Simulation summary

Formula  Space group  System  Theory  Result
InB4P4Sb  I-4, #82  -  DFT (r2SCAN)  average electron effective mass 0.36 m_0
GaAl2N3  Cm  N on Ga's site, site 2a at 0 0 0  DD-RSH-CAM  charge-state transition level (2+/+) referenced to the VBM 1.49 eV; charge-state transition level (2+/+) under the CBM 3.92 eV; charge-state transition level (+/0) referenced to the VBM 2.73 eV; charge-state transition level (+/0) under the CBM 2.69 eV; charge-state transition level (0/-) referenced to the VBM 3.33 eV; charge-state transition level (0/-) under the CBM 2.08 eV